r²SCAN run on Ge2S14Y6Zn [#143] finished: convex hull distance ΔE_hull = 11 meV atom⁻¹, energy of cohesion = 5.02 eV per atom, calculated density = 4.07 g/cm³
r²SCAN+rVV10 run on Br6CsHfRb [#163] finished: convex hull distance ΔE_hull = 102 meV atom⁻¹, energy of cohesion = 3.70 eV per atom, calculated density = 3.95 g/cm³, DFT+SOC formation energy = -1.788 eV per atom